DFT results

Within DFT (PBEsol), a (10-10) slab of trigonal Hf2N3Sc (P-3m1) (13.7 Å thick) is found to have a DOS near EF (about ±0.2 eV) of 0.298 states/eV per atom.